Computed values

crystal & space group & system & method & remark & net magnetization [μB per atom] \\
\hline
tetragonal Cu2O3 & No. 119 & - & r2SCAN meta-GGA & the magnetic order is undecided & 0.00 \\
orthorhombic CuIn5La6 & No. 65 & - & r2SCAN meta-GGA & - & 0.00 \\
brownmillerite In2O5Sr2 & No. 46 & - & r2SCAN meta-GGA & - & 0.00 \\
cubic Ru3Ti5 & No. 229 & - & DFT (PBEsol) & - & 0.05 \\
orthorhombic PbPdTl & No. 69 & - & r2SCAN meta-GGA & - & 0.00 \\
Sr2GdTaO6 & C2/m & - & r2SCAN meta-GGA & - & 0.70 \\
hexagonal GeMnTa & No. 189 & - & r2SCAN meta-GGA & the magnetic order is undecided & 0.27 \\
C40 Si2Ta & - & - & r2SCAN meta-GGA & - & 0.00 \\
triclinic Ag2Cl7Cu2 & No. 2 & - & r2SCAN+U+rVV10 & - & 0.00 \\
orthorhombic Co3CuTi4 & No. 47 & +3% [100]/[010] shear strain & MVS & - & 0.21 \\
orthorhombic BaGa3La5 & No. 38 & - & r2SCAN meta-GGA & - & 0.22 \\
monoclinic BaCo2O7Si2 & No. 15 & - & r2SCAN+U & - & 0.00 \\
rhombohedral Br6KNa2Pu & No. 146 & - & r2SCAN+U & - & 0.50 \\
ScGa3O5 & C2/m & - & HSE06 hybrid DFT & - & 0.00 \\
V6MnFe5 & Immm & - & r2SCAN meta-GGA & - & 0.35 \\
TlCu6O8I & Fm-3m & - & r2SCAN meta-GGA & - & 0.25 \\
rhombohedral La7Mo7O30 & No. 148 & - & r2SCAN+U & the magnetic order is undecided & 0.07 \\
FrEuMo2O8 & P-3m1 & - & r2SCAN+U & - & 0.50 \\
hexagonal Fe3GaSi2 & No. 191 & +1.6% isotropic strain within the (0001) plane & HSE06 hybrid DFT & - & 0.00 \\
Gd2PdSi3 & P6/mmm & - & r2SCAN meta-GGA & - & 1.22 \\
monoclinic Bi2HgS4 & No. 12 & - & r2SCAN+D4 & - & 0.00 \\
hexagonal HfLa3Sb5 & No. 193 & - & r2SCAN meta-GGA & - & 0.00 \\
monoclinic Cs2F10H4Ir & No. 14 & - & r2SCAN meta-GGA & - & 0.06 \\
tetragonal FePd5Sb & No. 123 & -1.5% [110] uniaxial strain & HSE06 hybrid DFT & - & 0.00 \\
hexagonal Ir3NiRh3 & No. 176 & - & r2SCAN meta-GGA & - & 0.30 \\
FeCuAl2 & Fm-3m & - & r2SCAN meta-GGA & - & 0.00 \\
Sr2GdO4 & Pbam & (100) surface, 12.2 Å film & DFT (PBEsol) & - & 0.86 \\
FeTe2 & Pa-3 & - & r2SCAN meta-GGA & - & 0.00 \\
wurtsalt N2ZnZr & No. 156 & - & r2SCAN meta-GGA & - & 0.00 \\
Mn3Pt & P-4m2 & - & PBEsol+SOC & - & 0.00 \\
rhombohedral Ba2NiO6Ru & No. 166 & - & r2SCAN+U & - & 0.40 \\
LiBe4V3N8 & P-4 & - & r2SCAN meta-GGA & - & 0.00 \\